compound & symmetry & functional & electron transport lifetime τ$_{tr}$ [fs] & electron mobility along the highest-mobility axis (full matrix elements) [cm²/Vs] & conduction-band density-of-states mass from the HSE06 band structure [m0] & thermopower magnitude at an electron density of 10¹⁸ cm⁻³ from the same model [uV/K] & n-type weighted mobility μ$_{n}$(m$_{d}$*/m$_{0}$)^(3/2) [cm²/Vs] & μ$_{e}$ ∥ c in a uniaxial crystal [cm²/Vs] \\
\hline
CsRbSe & P4/nmm, no. 129 & PBEsol, with HSE06's band energies & 8 & 57 & 0.29 & 350 & 8 & 57 \\